Simulation summary

With r²SCAN+rVV10, we obtain for SrLaAgSe2S (Cmcm, #63) an elastic modulus c44 of 12.2 GPa, an elastic modulus c55 of 28.6 GPa and an elastic modulus c66 of 35.1 GPa. With r²SCAN+rVV10, we obtain for Cs3Tl3CdBr8 (R-3m, #166) a cadmium electric field gradient (V_zz) of -0.50 ×10²¹ V/m² and an EFG asymmetry (Cd) of 0.00. With PBEsol, we obtain for Lu3GeSe2 (Immm, #71) (on the lattice of Sc3GeSe2) a ⟨d_NN⟩ of 2.687 angstrom and an average distance from the Lu site to its 6 nearest neighbors of 2.710 angstrom. With r2SCAN, we obtain for FeSi64 (P-43m) an iron electric field gradient (V_zz) of 0.011 ×10²¹ V/m² and an EFG asymmetry (Fe) of 0.00.